First-principles data

When tetragonal SrHfRh (P4/nmm) is calculated with DFT (r2SCAN), the field gradient Vzz (Sr) is -0.38 ×10²¹ V/m², the field gradient's asymmetry (Sr) is 0.00, the quadrupole coupling size (Sr) is 2.78 MHz, the highest NQR line (Sr) is 0.463 MHz, the field gradient Vzz (Hf) is 16.9 ×10²¹ V/m² and the field gradient's asymmetry (Hf) is 0.00.

When the tetragonal GaTi8N4 (110) surface (I4/m) (half a plane of Ga termination above Ti) is calculated with DFT (r2SCAN), the outer atoms move out from slab middle (Ga) is -0.31 Å.

We ran r2SCAN+U+rVV10 on orthorhombic AlWO2Cl4 (Cmcm) and found that its computed band gap is 1.5 eV.

When Bi2O(SeO4)2 (P-1) is calculated with DFT (r2SCAN), the density is 6.20 g/cm³, the energy above competing phases is 38 meV/atom and the cohesive energy is 3.65 eV/atom.

We ran r2SCAN+rVV10 with HSE06 band edges on P6/mmm NdGa2(0001) on Ama2 Sr2GeSe4(010), lattice match 2 (remark: this method failed a lab check: a barrier's change between two metals on one substrate; 4f levels left out) and found that its electron barrier is 1.04 eV and its hole barrier is 1.59 eV.

We ran DFT (r2SCAN) on ScTi2Mn (P4/nmm) (remark: the magnetic order is undecided) and found that its net magnetic moment is 0.5 μB per atom.

We ran DFT (r2SCAN) on Cs2Ba(SeO3)2 (R-3m) and found that its electron mass (in the ab plane) is 1.4 m_e and its electron mass (along c) is 2.9 m_e.

We ran DFT (r2SCAN) on tetragonal BaPt2Cd4 (P42/mnm) and found that its colour CIELAB (L*) is 80, its colour CIELAB (a*) is 6, its colour CIELAB (b*) is 6 and its colour CIELAB (C*) is 8.

We ran hybrid DFT (HSE06) on cubic double perovskite Ba2MgWO6 and found that its computed least direct gap is 4.47 eV.

We ran DFT (r2SCAN) on a random alloy of Ga0.938Fe0.062As (F-43m) and found that its volume is 23 Å³ per atom.

When trigonal AcO (P3m1) is calculated with r2SCAN+rVV10, the density is 8.79 g/cm³, the energy above competing phases is 55 meV/atom, the cohesive energy is 6.34 eV/atom and the states at Fermi level is 0.13 per eV per atom.

We ran DFT (r2SCAN) on tetragonal ZrNb2Ga2 (P4/mbm) and found that its bulk modulus is 155 GPa.

We ran DFT (r2SCAN) on rhombohedral SrNi2RhGa4 (R-3m) and found that its width of hyperbolic range is 0.00 eV and its mean interband ε2 from 800 to 2500 nm is 28.

When amorphous Ge–Si–Se (14 at.% Ge, 23 at.% Si and 63 at.% Se) is calculated with r2SCAN+rVV10 (remark: a learned potential made the glass; this method failed its lab check; its conductivities tend to be low), the Allen-Feldman thermal conductivity at 300 K is 0.157 W/(m K) and the thermal diffusivity at 300 K is 0.128 mm²/s.

When monoclinic Sr6BiSb2I3 (C2/m) is calculated with r2SCAN+rVV10, the volume is 40 Å³ per atom.

We ran DFT (r2SCAN) on YCuZn (P-62m) and found that its plasma frequency is 4.46 eV, its rms Fermi velocity is 5.02 ×10⁵ m/s, its resistivity times mean free path is 13.3 ×10⁻¹⁶ Ω m², its lowest plasma frequency is 3.76 eV, its highest plasma frequency is 5.61 eV and its resistivity times mean free path along best axis is 7.73 ×10⁻¹⁶ Ω m².

When rhombohedral HfMo2Fe9 (R-3m) is calculated with DFT (r2SCAN), the nearest neighbours (Fe–Fe) is 2.38 Å, the nearest neighbours (Mo–Fe) is 2.74 Å and the nearest neighbours (Hf–Fe) is 2.79 Å.

We ran r2SCAN+U on monoclinic FeCrV4O12 (C2) and found that its Curie temperature is 114 K, its mean field temperature is 182 K, its Curie Weiss temperature is -19 K and its magnon bandwidth is 113 meV.

When TaMoSi2C4 (P3m1) is calculated with DFT (r2SCAN), the lattice constant a is 3.148 Å, the lattice constant c is 11.03 Å, the density is 6.689 g/cm³, the mean distance to the nearest neighbour is 1.951 Å and the shortest distance between two atoms is 1.901 Å.

When tetragonal Ba2AgCu (P4/mmm) is calculated with DFT-PBEsol, the volume is 30 Å³ per atom.

We ran r2SCAN+rVV10 on tetragonal Sc4SbTe3 (I4/mmm) and found that its states at the Fermi level is 0.58 per eV per atom.

When K0.5Na0.5NbO3/Ba0.5Ca0.5TiO3 on PbZr0.25Ti0.75O3(001) is calculated with a dielectric-dependent hybrid with spin–orbit coupling (remark: this method failed a lab check: barrier for electrons), the electron barrier from the first layer into the second is 0.456 eV.

We ran DFT-PBEsol on tetragonal In2AlPSb2 (I-4m2) and found that its lowest optical phonon at the zone centre (negative if imaginary) is 46.17 cm⁻¹, its mean lattice thermal conductivity at 300 K is 14.39 W/(m K), its lattice thermal conductivity across the c axis at 300 K is 16.30 W/(m K), its lattice thermal conductivity along the c axis at 300 K is 10.56 W/(m K) and its mean lattice thermal conductivity at 300 K with a single isotope of each element is 14.50 W/(m K).

We ran r2SCAN with HSE06 band edges on vanadium on the Ga site in orthorhombic InGa2N3 (Cmc21) (remark: further charges may be stable) and found that its unpaired electrons (charge +2) is 0.00, its unpaired electrons (charge +1) is 1 and its unpaired electrons (charge 0) is 2.